With GGA-PBE, we obtain for rock-salt cadmium(II) telluride (#225) a volume of the conventional unit cell (Z = 4) of 230.6 Å³. With PET-OMat-S+D3(BJ) (machine-learned potential), we obtain for B-Ta2O5 (C2/c) a volume of the conventional unit cell of 338.6 Å³, a number of formula units Z of 4 and a volume per atom of 12.09 Å³. Calculations on rock-salt stannous telluride (#225) with r2SCAN meta-GGA yield a volume of the conventional unit cell (8 atoms) of 258.5 Å³. With GGA-PBEsol, we obtain for Ba₃In₂P₄ (barium indium phosphide) (#12) a volume of the conventional unit cell (Z = 2) of 512.0 Å³ and a volume per atom of 28.45 Å³. With r2SCAN meta-GGA, we obtain for Li₂RuRh₃Ga₂ intermetallic (#224) a volume of the conventional unit cell of 205.4 Å³, a number of formula units Z of 2 and a volume per atom of 12.84 Å³. With r2SCAN+rVV10, we obtain for BiCuTiO4 (Pca21) a volume of the conventional unit cell of 409.1 Å³, a number of formula units Z of 4 and a volume per atom of 14.61 Å³. With r2SCAN meta-GGA, we obtain for VMo₂Ge₂ (vanadium molybdenum germanide) (#127) a volume of the conventional unit cell (10 atoms) of 150.6 Å³. With PET-OMAD-S (machine-learned potential), we obtain for Ta4Ir (I4/m) a volume of the conventional unit cell (10 atoms) of 168.5 Å³. Calculations on ZrRh₄Zn₃ intermetallic (#166) with r2SCAN meta-GGA yield a volume of the conventional unit cell (hexagonal axes, 24 atoms) of 343.7 Å³. With rigid-ion Morse (force field), we obtain for calcium magnesium dioxide (#123) a volume of the conventional unit cell of 47.90 Å³ and a number of formula units Z of 1. Calculations on rubidium tetrachlorocuprate(II) (#64) with HSE06 hybrid DFT yield a volume of the conventional unit cell of 837.8 Å³ and a number of formula units Z of 4. Calculations on Pt₂Al intermetallic (#62) with r2SCAN meta-GGA yield a volume of the conventional unit cell of 175.1 Å³, a number of formula units Z of 4 and a volume per atom of 14.59 Å³. Calculations on Pt₇Al intermetallic (#225) with r2SCAN meta-GGA yield a volume of the conventional unit cell (32 atoms) of 481.9 Å³ and a volume per atom of 15.06 Å³. Calculations on Y₂IrO₅ (yttrium iridium oxide) (#166) with r2SCAN meta-GGA yield a volume of the conventional unit cell (hexagonal axes, Z = 3) of 291.8 Å³. Calculations on LuTa₃O₉ (lutetium tantalum oxide) (#26) with r2SCAN meta-GGA yield a volume of the conventional unit cell (Z = 4) of 671.8 Å³ and a volume per atom of 12.92 Å³. With r2SCAN+D3(BJ), we obtain for Li₂GaScO₄ (lithium gallium scandium oxide) (#10) a volume of the conventional unit cell (Z = 1) of 74.46 Å³ and a volume per atom of 9.308 Å³.